Calculated properties

Crystal	Space group	Method	Remark	Result
PtAl3 intermetallic	P6_3/mmc, #194	GGA-PBEsol	-	unit cell volume 126.4 Å³; number of formula units Z 2
KSrCuBr5	C2/c	r2SCAN+U+rVV10	-	unit cell volume (Z = 4) 1113 Å³
Ga2In6Sb5PAs2	Cm, #8	GGA-PBEsol	-	unit cell volume 969.0 Å³; number of formula units Z 2; volume per atom 30.28 Å³
WN	P63mc	PET-OMAD-S (machine-learned potential)	-	unit cell volume (Z = 8) 160.3 Å³
BaSrTiS4	I4mm	MACE-MPA-0 (machine-learned potential)	-	unit cell volume 350.6 Å³; number of atoms in the cell 14
Y3Ga intermetallic	P4/mmm, #123	r²SCAN	-	unit cell volume (Z = 1) 113.6 Å³
CaYNO	P4/mmm, #123	BLYP	-	unit cell volume (Z = 1) 60.02 Å³
RbZn(SO4)Cl	P2_1/c, #14	r²SCAN	-	unit cell volume (32 atoms) 585.0 Å³
strontium palladium oxide (Sr2PdO3)	Immm, #71	r²SCAN	-	unit cell volume (Z = 2) 181.0 Å³; volume per atom 15.08 Å³
Ge3Si3N8	R3	PET-OMAD-S (machine-learned potential)	-	unit cell volume (hexagonal axes) 438.2 Å³; number of formula units Z 3
barium chromium fluoride (BaCrF6)	R-3, #148	GGA-PBEsol	-	unit cell volume (hexagonal axes) 459.5 Å³; number of formula units Z 3
hafnium iron phosphide (HfFe3P2)	C2/m, #12	r²SCAN	-	unit cell volume (Z = 6) 450.7 Å³; volume per atom 12.52 Å³
GeSi4	I-4m2, #119	r²SCAN	-	unit cell volume 412.2 Å³; number of formula units Z 4; volume per atom 20.61 Å³
AgAl7	Pmmm	GGA-PBEsol	-	unit cell volume (8 atoms) 130.3 Å³
kalininite (ZnCr2S4)	-	r²SCAN	-	unit cell volume 1001 Å³; number of formula units Z 8
barium bismuth niobium oxide (Ba2BiNbO6)	P4/mmm, #123	SevenNet-l3i5 (machine-learned potential)	-	unit cell volume (10 atoms) 163.9 Å³; volume per atom 16.39 Å³
barium gallium carbide (Ba7Ga6C36)	P-62m, #189	r2SCAN+rVV10	-	unit cell volume 740.4 Å³; number of atoms in the cell 49
PbB2SO2F2	Cm, #8	BEEF-vdW	-	unit cell volume (16 atoms) 220.3 Å³
B1 RbH	-	PBEsol+D3(BJ)	-	unit cell volume 196.5 Å³; number of formula units Z 4
2H-SiC	P63mc	r²SCAN	-	unit cell volume (Z = 2) 41.31 Å³; volume per atom 10.33 Å³
zincblende GaAs	-	GFN1-xTB (tight binding)	-	unit cell volume (8 atoms) 192.7 Å³; volume per atom 24.09 Å³
Cr(SO4)F	C2/c, #15	r2SCAN+U	-	unit cell volume (28 atoms) 320.6 Å³
rubidium potassium chromium fluoride (RbKCrF6)	P6_3mc, #186	PBE+U	-	unit cell volume 302.8 Å³; number of formula units Z 2; volume per atom 16.82 Å³
TiCo2Ta intermetallic	P4/mmm, #123	EAM (force field)	not the ground state	unit cell volume (Z = 1) 56.53 Å³
yttrium scandium nitride (YScN2)	P3m1, #156	r2SCAN+SOC	-	unit cell volume 156.0 Å³; number of formula units Z 3
titanium molybdenum silicide (Ti3MoSi2)	P4/mmm, #123	r²SCAN	-	unit cell volume 90.10 Å³; number of formula units Z 1; volume per atom 15.02 Å³
CoCuAl2 intermetallic	P4/mmm, #123	r²SCAN	-	unit cell volume (4 atoms) 48.09 Å³
cadmium aluminum sulfide (Cd5Al4S11)	C2, #5	r2SCAN+rVV10	-	unit cell volume 920.4 Å³; number of atoms in the cell 40
SrCa3MgIn3 intermetallic	R3m, #160	GGA-PBEsol	-	unit cell volume (hexagonal axes, Z = 3) 694.5 Å³
aluminum lutetium scandium oxide (Al3LuSc2O9)	P3m1, #156	HSE	-	unit cell volume (15 atoms) 177.6 Å³; volume per atom 11.84 Å³
Ni2Co3Pd intermetallic	P-6m2, #187	HISS	doubtful: the run may have ended in a false, metastable or unconverged electronic or spin state	unit cell volume (6 atoms) 80.37 Å³
In2Ga3AlAs6	Pmn21	r2SCAN+rVV10	-	unit cell volume 582.7 Å³; number of atoms in the cell 24